1. AlCuK₂Sb₂ [Ibam, No. 72]: HSE computed minimum direct band gap 0.43 eV